Q: What does r2SCAN with HSE06 band edges give for O vacancy in Li2O [Fm-3m] (remark: further charges may be stable)?
A: The unpaired electrons (charge +2) is 0.00, the unpaired electrons (charge +1) is 1 and the unpaired electrons (charge 0) is 0.00.

Task: estimate the r²SCAN result for monoclinic intermetallic La5Zn2Ga5 [C2/m, no. 12].
Answer: mean Bader basin volume (La) 25.1 Å³, mean Bader basin volume (Zn) 20.1 Å³ and mean Bader basin volume (Ga) 28.1 Å³

Task: estimate the r2SCAN+U result for monoclinic Rb2FeCl2F2 [C2/m, no. 12].
Answer: Curie Weiss temperature 14 K

Task: estimate the r2SCAN+U+rVV10 shifted to the HSE06 gap result for tetragonal potassium copper manganese bromide K2CuMnBr6 [I4/m, no. 87].
Answer: refractive index at long wavelengths 2.28, electronic permittivity 5.19, refractive index at 589 nm 1.98, birefringence at long wavelengths 0.405, birefringence at 589 nm 0.356 and onset of direct absorption at 1 per μm 1.34 eV

Q: What does r²SCAN give for monoclinic copper tantalum oxide CuTaO3 [C2/m, no. 12]?
A: The formation energy is -2.3 eV per atom.

Task: estimate the HSE06 result for monoclinic cesium plutonium chloride CsPuCl4 [P21/c, no. 14].
Answer: calculated least direct gap 3.34 eV

Task: estimate the LDA result for monoclinic rubidium tin zinc telluride Rb2SnZn2Te4 [C2/m, no. 12].
Answer: formation energy -0.6 eV per atom

Task: estimate the an optimally tuned hybrid with spin-orbit coupling result for wurtzite-stannite Cu2CdGeS4 [Pmn21].
Answer: calculated band gap 1.9 eV
Measurements on it find a band gap of 2.05 eV (orthorhombic).